Computed values

When Cl6MoNi [R-3] is calculated with vdW-DF2, the total spin moment per formula unit is 0.00 μB.
We ran r2SCANh on Ga15Ge8S8Tl [C2] and found that its total spin moment per formula unit is 0.00 μB.
When B2O9W2 [R-3c] is calculated with DFT-r2SCAN, the total magnetic moment per formula unit is 0.00 μB.
When GaLa4NaS8 [I-4] is calculated with r2SCAN+rVV10, the total magnetic moment is 0.00 μB per formula unit.
We ran DFT-r2SCAN on pyrochlore Bi2O7Ti2 and found that its magnetic moment is 0.00 μB per formula unit.
When TiIr2Be [Fm-3m] is calculated with DFT-r2SCAN, the magnetic moment is 0.00 μB/formula unit.
We ran r2SCAN+U on Ba2LaFe3O9 [P-3m1] and found that its net moment per formula unit is 0.00 μB.
We ran DFT-r2SCAN on AgCl2ITl2 [Cmmm] and found that its magnetic moment is 0.00 μB per formula unit.
We ran r2SCAN+U on BaCuO2 [P4_2/mmc] and found that its net magnetic moment is 0.00 μB per formula unit.
When AlCoRuTa [F-43m] is calculated with SOGGA (remark: other calculations of this phase find no net moment), the total magnetic moment per formula unit is 0.96 μB.
We ran DFT-r2SCAN on Li4NiO8Ru3 [R-3m] (remark: another spin order may be lower) and found that its magnetic moment per formula unit is 6.00 μB.
When spinel CoFe2O4 is calculated with DFT-PBEsol, the magnetic moment is 3.74 μB/formula unit.
We ran DFT-r2SCAN on Tm2CO [R-3m] (remark: 4f moments left out) and found that its net magnetic moment is 0.00 μB per formula unit.
We ran DFT-r2SCAN on CuS2Y [Pnma] and found that its net moment per formula unit is 0.00 μB.
When Ge2LaNiSn [I4mm] is calculated with DFT-r2SCAN, the magnetic moment is 0.00 μB/formula unit.
When BaZr4Si2 [P42/mnm] is calculated with DFT-r2SCAN (remark: the magnetic order is undecided), the total spin moment per formula unit is 0.00 μB.
When K2CoF4 [Fmmm] is calculated with PBE0, the total spin moment per formula unit is 0.00 μB.
When CsScHf3O8 [Cm] is calculated with r2SCAN0, the total magnetic moment per formula unit is 0.00 μB.
We ran r2SCAN+rVV10 on AsGePSi [R3m] and found that its net magnetic moment is 0.00 μB/formula unit.
When As2SSc3 [Immm] is calculated with DFT-r2SCAN, the magnetic moment is 0.00 μB per formula unit.
We ran DFT-PBE on CuNi3 [I4/mmm] and found that its magnetic moment is 1.59 μB per formula unit.
We ran DFT-r2SCAN on CeNa2O3 [C2/c] and found that its magnetic moment per formula unit is 0.00 μB.
When IrLi6O6 [R-3] is calculated with DFT-r2SCAN, the net magnetic moment is 0.00 μB/formula unit.
When FeMn3W2 [R-3m] is calculated with DFT-r2SCAN, the magnetic moment is 0.00 μB per formula unit.
When zircon-type BO4Ta is calculated with DFT-HSE06, the total magnetic moment is 0.00 μB per formula unit.
When CsKP3 [Fmmm] is calculated with DFT-r2SCAN, the magnetic moment per formula unit is 0.00 μB.
When Mn2P2Sr [P-3m1] is calculated with MVS (remark: other calculations of this phase find no net moment), the net magnetic moment is 5.63 μB per formula unit.
We ran DFT-PBEsol on Co4ScSm [F-43m] (remark: doubtful; another spin order may be lower) and found that its total magnetic moment is 1.51 μB per formula unit.
When AgO6SbTe [P312] is calculated with DFT-r2SCAN, the magnetic moment is 0.00 μB/formula unit.
When CaIn7 [Fm-3m] is calculated with r2SCAN+rVV10, the magnetic moment per formula unit is 0.00 μB.
When PPdRbS4 [I4/mcm] is calculated with DFT-PBE, the total spin moment is 0.00 μB per formula unit.
We ran r2SCAN+rVV10 on GaGeSe [R-3m] and found that its magnetic moment is 0.00 μB per formula unit.